r2SCAN+rVV10 run on SrLaAuTe3 [Cmcm, no. 63] finished: ⟨V_Bader⟩(Sr) = 20.8 Å3, ⟨V_Bader⟩(La) = 22.6 Å3, ⟨V_Bader⟩(Au) = 26.8 Å3, ⟨V_Bader⟩(Te) = 40.8 Å3